Simulation summary

According to vdW-DF-cx, tetragonal CuAlO₂ in P4/mmm has a cell volume V (Z = 1) of 42.17 Å³.

According to DFT (r2SCAN), monoclinic Zn₉SnS₁₀ in C2 has a cell volume V (Z = 2) of 810.4 Å³.